{"formula": "Zr6FeSn2", "sg": "P-62m", "xc": "PBEsol", "volume of the conventional unit cell (9 atoms) [Å³]": 186.3}